First-principles data

| Compound | Space group | Method | Result |
|---|---|---|---|
| PbTe3Tl4 | I4/mcm | AM05 | cell volume V (32 atoms) 1018 Å³; volume per atom 31.81 Å³ |
| BiF4Tl | P21 | r2SCAN | cell volume V (Z = 2) 194.6 Å³ |
| Pd2Au2Al | I4/mmm | PBEsol | volume of the unit cell (10 atoms) 152.6 Å³; volume per atom 15.26 Å³ |
| AuCuIn8Ni2 | P422 | optPBE-vdW | unit cell volume 249.3 Å³; number of formula units Z 1 |